First-principles data

CoP₂ (P2₁/c, No. 14) by DFT-r2SCAN -> unit cell volume (12 atoms) 155.2 Å³
ZnHgMg₂Te₄ (R3m, No. 160) by DFT-PBEsol -> unit cell volume (hexagonal axes) 774.8 Å³, number of formula units Z 3, volume per atom 32.28 Å³
Mn2SeS (P-6m2) by DFT-HSE06 -> unit cell volume (4 atoms) 75.52 Å³
AgCl (P6₃mc, No. 186) by SevenNet-l3i5 (machine-learned potential) -> unit cell volume 110.8 Å³, number of formula units Z 2